Calculated properties

r²SCAN run on LiMg2Rh (Fm-3m, #225) finished: E_f = -0.36 eV per atom
r²SCAN run on HfNi5B2 (Immm, #71) finished: ε′(633 nm) = -7.8, absorptive part ε2 of the complex permittivity for 633 nm light = 25
r²SCAN run on ScNiGa (Imma, #74) finished: volume per atom = 15.0 Å3/atom
r²SCAN run on EuGe (Cmcm) finished: nearest-neighbour spacing d(Ge–Ge) = 2.60 Å, dNN(Eu–Ge) = 3.16 Å
r²SCAN run on LaPd2 (Cmcm, #63) finished: unscreened free-electron (Drude) plasma energy = 3.63 eV, unscreened plasma energy (minimum over polarisation directions) = 2.94 eV, lowest plasmon energy = 9.83 eV, solar absorptivity of the opaque material = 48 %, visible light transmittance of a 10 nm film = 29 %, hyperbolic bandwidth = 0.00 eV
optB86b-vdW run on TaTeS (R-3m, #166), non-spin-polarized finished: E_f = -0.69 eV per atom
r2SCAN+rVV10 shifted to the HSE06 gap run on CaSbS2I (C2/m, #12) finished: computed absorption onset energy minus bandgap = 0.05 eV, E_onset (direct absorption, α = 10/μm) = 3.01 eV, direct absorption coefficient at 589 nm = 2.5 per μm, photovoltaic efficiency limit of a 0.5 μm film from direct optical transitions = 22.1 %
r2SCAN+U+rVV10 run on ZrTiI6 (C2/m, #12) finished: T_MFA = 203 K, Curie–Weiss temperature = -203 K, total magnon bandwidth W_mag = 52 meV, largest spin-wave velocity = 54 km s⁻¹
r2SCAN+rVV10 with HSE06 band edges run on Bi2SiO5(100) grown on GaAs(110) finished: hole barrier from Bi2SiO5 into GaAs = -2.40 eV
r2SCAN+rVV10 run on C11H11ClN2O2S (P-1, #2) finished: electron effective mass mn* (density of states) = 9.4 m_e, effective density of states in the conduction band at room temperature = 7.3e+20 cm^-3, energy separation to the next conduction band = 0.02 eV, hole effective mass = 4.1 m_e, valence-band density-of-states effective mass = 7.4 m_e, effective DOS Nv (T = 300 K) = 5e+20 cm^-3
PBEsol+DMFT run on Mo2BC2 (Imm2) finished: largest screened d-shell local moment in the paramagnetic phase = 0.142 Bohr magnetons, largest equal-time local magnetic moment of any d shell = 1.728 Bohr magnetons, mass enhancement factor = 1.118
r²SCAN run on Ba7Al10 (R-3m), (10-11) surface, ending in Al over Al, Ba and 2 Al and, on the other side, ending in Ba over Al finished: surface energy averaged over both terminations = 0.68 J m-2, mean tensile surface stress averaged over in-plane directions = 0.6 N/m